First-principles data

Task: estimate the r2SCAN shifted to the HSE06 gap result for cubic Ba2MgTeO6 [Fm-3m, cubic].
Answer: long-wavelength refractive index 1.91, optical permittivity ε_opt 3.64, 589 nm refractive index 1.94, Abbe value 45, direct-transition absorption onset at α = 1 × 10⁴ cm⁻¹ 4.48 eV and theoretical onset–gap separation (E_onset − E_gap) 0.55 eV

Task: estimate the r2SCAN+rVV10 shifted to the HSE06 gap result for ReP2H8Br6 [Fm-3m].
Answer: long-wavelength refractive index 1.98, optical permittivity ε_opt 3.92, 589 nm refractive index 2.06, Abbe value 15, direct-transition absorption onset at α = 1 × 10⁴ cm⁻¹ 3.08 eV and theoretical onset–gap separation (E_onset − E_gap) 0.25 eV

Q: What does r2SCAN shifted to the HSE06 gap give for Ra4PbO5 [I4]?
A: The long-wavelength refractive index is 2.11, the optical permittivity ε_opt is 4.45, the 589 nm refractive index is 2.19, the long-wavelength birefringence is 0.056, the optical anisotropy Δn (589 nm) is 0.073 and the Abbe value is 18.

Task: estimate the r2SCAN shifted to the HSE06 gap result for monoclinic Ag2Mo2O5(SeO3)2 [C2/c, monoclinic].
Answer: long-wavelength refractive index 2.19, optical permittivity ε_opt 4.81, 589 nm refractive index 2.29, long-wavelength birefringence 0.174, optical anisotropy Δn (589 nm) 0.193 and Abbe value 14